Task: estimate the r²SCAN result for SrPtO$_{3}$ (Cmcm, orthorhombic).
Answer: effective LO phonon energy ħω_LO 53 meV

Q: What does r²SCAN give for Ca$_{3}$ZrRh$_{4}$ (P4/mmm, tetragonal)?
A: The reflectance at a wavelength of 450 nm is 38 %, the reflectance at a wavelength of 550 nm is 51 %, the reflectance at a wavelength of 633 nm is 58 % and the reflectance at a wavelength of 650 nm is 60 %.

Task: estimate the r²SCAN result for SrFeCoP$_{2}$ (I$\bar{4}$m2, tetragonal).
Answer: total magnetic moment per atom 0.0 μ_B/atom

Q: What does PET-OMat-S (machine-learned potential) give for cubic BaF2 (Fm-3m) (-0.8% biaxial strain in the (110) plane)?
A: The lowest zone-center optical phonon frequency (negative if imaginary) is 171.7 cm^-1, the direction-averaged lattice contribution to the thermal conductivity at 300 K is 5.656 W m⁻¹ K⁻¹ and the isotropic average of the lattice thermal conductivity tensor at 300 K in the absence of isotopic disorder is 5.667 W m⁻¹ K⁻¹.
In the lab, unstrained BaF2 (fluorite, Fm-3m) shows a thermal conductivity of 11 W/(m K) (single crystal, 323 K).

Q: What does r²SCAN give for CsNdF$_{4}$ (P4/mmm, tetragonal)?
A: The hole effective mass m$_{h}$* in the (001) plane is 2.6 m_0.

Q: What does r²SCAN give for YScPd6 (P4/mmm)?
A: The absorption cross section per unit volume of a small sphere in water from 400 to 700 nm is 8.3 μm²/μm³ and the absorption cross section per unit volume of a small sphere in water from 700 to 1350 nm is 5.6 μm²/μm³.

Q: What does r²SCAN give for Pt$_{5}$GeSi (P4/mmm, tetragonal)?
A: The reflectance at a wavelength of 450 nm is 63 %, the reflectance at a wavelength of 550 nm is 64 %, the reflectance at a wavelength of 633 nm is 65 % and the reflectance at a wavelength of 650 nm is 65 %.

Q: What does r²SCAN give for NbNi$_{6}$Te$_{2}$ (I4mm, tetragonal)?
A: The resistivity–mean free path product along the worst axis is 40.8 ×10⁻¹⁶ Ω m².